Within DFT-r2SCAN, TiCu2Al/ZnTe(110) is found to have an interface energy of 0.87 J/m².
Within DFT-r2SCAN, CuAl2/6H-SiC(0001) is found to have an interface energy of 1.44 J/m².
Hf2Si/Ga2AsP(001) was studied in DFT-r2SCAN, where its interface energy equals 0.40 J/m².
HfGe/Ge(111) was studied in DFT-r2SCAN, where its interface energy equals 0.62 J/m².
Within DFT-r2SCAN, Sb on AlGaAs2(110) is found to have an interface energy of 0.67 J/m².
Mo3Si/Ge(110) was studied in DFT-r2SCAN, where its interface energy equals 1.58 J/m².
CuGa2 on GaAs(110) was studied in DFT-r2SCAN, where its interface energy equals 0.73 J/m².
TaSi2/In2AsP(001) was studied in DFT-r2SCAN, where its interface energy equals 1.44 J/m².
Ti4P3/AlN(000-1) was studied in DFT-r2SCAN, where its interface energy equals 2.10 J/m².
Within DFT-r2SCAN, IrSi/Si(111) is found to have an interface energy of 0.864 J/m².
Within DFT-r2SCAN, MgAu/ZnO(000-1) is found to have an interface energy of -0.77 J/m².
Within DFT-r2SCAN, Ni3Si/Si(100), with interfacial Ge is found to have an interface energy of 0.80 J/m².
Within DFT-r2SCAN, Au/ZnS(001) is found to have an interface energy of 0.95 J/m².
Within DFT-r2SCAN, Pt2Si on InAlP2(110) is found to have an interface energy of 0.64 J/m².
Ti2Pd3/SiGe(100) was studied in DFT-r2SCAN, where its interface energy equals 0.28 J/m².
Pt3In/GaN(000-1) was studied in DFT-r2SCAN, where its interface energy equals 0.59 J/m².
Within DFT-r2SCAN, HfSn/InP(100) is found to have an interface energy of 0.16 J/m².
ZrC/AlGaN2(0001) was studied in DFT-r2SCAN, where its interface energy equals 0.97 J/m².
Within DFT-r2SCAN, V3Si/Si(111) is found to have an interface energy of 0.81 J/m².
TiGe2 on ZnO(000-1) was studied in DFT-r2SCAN, where its interface energy equals -0.59 J/m².
ZrN/3C-SiC(100) was studied in DFT-r2SCAN, where its interface energy equals 0.86 J/m².
NbNi3/Ge(111) was studied in DFT-r2SCAN, where its interface energy equals 0.73 J/m².
Within DFT-r2SCAN, RhSi/O-terminated diamond(110) is found to have an interface energy of -2.42 J/m².
Within DFT-r2SCAN, YSn3/GaN(0001) is found to have an interface energy of 0.39 J/m².